Computed values

| Compound | System | Method | Remark | Number of unpaired electrons (q = 0) | Number of unpaired electrons (q = -1) |
|---|---|---|---|---|---|
| cubic magnesium peroxide | F<sub>O</sub> | r²SCAN with HSE06 band edges | further charges may be stable | 1 | 0.00 |